Calculations on V₂STe₂ (P3m1, no. 156) with HSE06 hybrid DFT yield a net moment per formula unit of 0.00 μB.
With r2SCAN meta-GGA, we obtain for ZrSnS2 (P63/mmc) a net moment per formula unit of 0.69 μB.